DFT results

Crystal & Space group & Functional & Result \\
\hline
SrMg4Zn & Pmma & DFT (r2SCAN) & cell volume V (Z = 2) 306.1 Å³ \\
intermetallic V$_{2}$RuOs & #225 & DFT (r2SCAN) & cell volume V (16 atoms) 216.8 Å³ \\